ZrNi2Si2 in I4/mmm (-1.5% biaxial strain in the (110) plane) was studied in PBEsol, where its lowest zone-centre optic mode frequency (negative when imaginary) equals 165.4 cm-1.
ZrPtSe2Te2 in P3m1 (+0.75% uniaxial strain along [11-20]) was studied in r²SCAN+D3(BJ), where its lowest zone-centre optic mode frequency (negative when imaginary) equals 27.10 cm-1.
Within vdW-DF3-opt1, Cs2KOCl in P4/mmm, No. 123 is found to have a lowest zone-centre optic mode frequency (negative when imaginary) of -53.77 cm-1.
Ag2Si in R-3m, No. 166 was studied in MACE-MPA-0 (machine-learned potential), where its lowest zone-centre optic mode frequency (negative when imaginary) equals 36.41 cm-1.
Within r2SCAN, Mg3Pb3Se5Te in P3m1, No. 156 (in the unit cell of Mg3Cd3Se5Te) is found to have a lowest zone-centre optic mode frequency (negative when imaginary) of -36.10 cm-1.
Within PET-OMAD-S (machine-learned potential), Ta2W3 in R-3m, No. 166 is found to have a lowest zone-centre optic mode frequency (negative when imaginary) of 142.2 cm-1.
Within HSE06, LaAgPt2Al2 in Cccm, No. 66 is found to have a lowest zone-centre optic mode frequency (negative when imaginary) of 10.17 cm-1.
CaPN in P2_1/m, No. 11 was studied in PBEsol, where its lowest zone-centre optic mode frequency (negative when imaginary) equals 115.2 cm-1.
Within PBEsol, La6As2PSb3 in C2/m is found to have a lowest zone-centre optic mode frequency (negative when imaginary) of 75.84 cm-1.
wurtzite InN in P6_3mc, No. 186 (-2.4% [11-20] uniaxial strain) was studied in LDA, where its lowest zone-centre optic mode frequency (negative when imaginary) equals 81.11 cm-1.
Within r2SCAN, LaNiO2 in P4/mmm (-1.6% biaxial strain in the (001) plane) (remark: doubtful) is found to have a lowest zone-centre optic mode frequency (negative when imaginary) of 80.87 cm-1.
Within r2SCAN, ordered Al0.75Ga0.25P0.5As0.5 in Amm2, No. 38 (+0.8% [100] uniaxial strain) is found to have a lowest zone-centre optic mode frequency (negative when imaginary) of 82.10 cm-1, an average high-frequency dielectric constant of 8.386 and an orientationally averaged refractive index in the long-wavelength limit of 2.896.
InBr in Cmcm, No. 63 was studied in PBEsol, where its lowest zone-centre optic mode frequency (negative when imaginary) equals 23.11 cm-1.
Within PET-MAD-S 1.6 (machine-learned potential), ordered Sn0.1Ge0.3Si0.6 in I-4m2, No. 119 (-2% [110] uniaxial strain) is found to have a lowest zone-centre optic mode frequency (negative when imaginary) of 67.13 cm-1.
Within PBEsol, Y3Hg2Ga in P4/mmm, No. 123 (in the unit cell of Y3Au2Ga) is found to have a lowest zone-centre optic mode frequency (negative when imaginary) of 57.42 cm-1.
CdIn4P4Se in R3m was studied in PBEsol, where its lowest zone-centre optic mode frequency (negative when imaginary) equals 31.61 cm-1.
CuGa3Bi2Te2 in P-4m2, No. 115 was studied in PET-MAD-S 1.6 (machine-learned potential), where its lowest zone-centre optic mode frequency (negative when imaginary) equals 42.95 cm-1, its lattice thermal conductivity at 300 K, averaged over x, y and z equals 10.90 W/(m K), its phonon thermal conductivity perpendicular to the c-axis at 300 K equals 11.73 W/(m K), its lattice thermal conductivity parallel to c (300 K) equals 9.242 W/(m K) and its κ_l,avg (300 K, no isotope scattering) equals 11.05 W/(m K).
ordered GaP0.5Sb0.5 in P-4m2, No. 115 was studied in r2SCAN, where its lowest zone-centre optic mode frequency (negative when imaginary) equals 77.37 cm-1, its lattice thermal conductivity at 300 K, averaged over x, y and z equals 27.95 W/(m K), its phonon thermal conductivity perpendicular to the c-axis at 300 K equals 29.57 W/(m K), its lattice thermal conductivity parallel to c (300 K) equals 24.70 W/(m K) and its κ_l,avg (300 K, no isotope scattering) equals 28.86 W/(m K).
Ta5Mn in P4/mmm, No. 123 was studied in HSEsol, where its lowest zone-centre optic mode frequency (negative when imaginary) equals 70.45 cm-1.
HgGaAlSeTe3 in P1, No. 1 was studied in HSE06, where its lowest zone-centre optic mode frequency (negative when imaginary) equals 40.58 cm-1.
Within PBEsol, Zn2SnSiBiAs3 in P1, No. 1 is found to have a lowest zone-centre optic mode frequency (negative when imaginary) of 49.95 cm-1.
HfAuIn in F-43m, No. 216 was studied in PBEsol, where its lowest zone-centre optic mode frequency (negative when imaginary) equals 139.8 cm-1 and its birefringence Δn (n_e − n_o) equals 0.000.
C7H12Cl6N6O6 in C2, No. 5 (at 3 GPa) was studied in rVV10, where its lowest zone-centre optic mode frequency (negative when imaginary) equals 55.15 cm-1.
Ni2TaAl3 in Cmmm, No. 65 was studied in r2SCAN, where its lowest zone-centre optic mode frequency (negative when imaginary) equals 115.1 cm-1.